triclinic BaLa2TeO8 (P-1) was studied in r²SCAN, where its phonon cutoff frequency equals 912 cm⁻¹, its first moment of the normalized phonon density of states equals 314 cm⁻¹, its equivalent Debye temperature for the first phonon frequency moment equals 602 K, its largest gap in the phonon spectrum equals 215 cm⁻¹, its vibrational zero-point energy equals 58.4 meV per atom and its specific isochoric heat capacity c_v at T = 298 K equals 0.357 J g⁻¹ K⁻¹.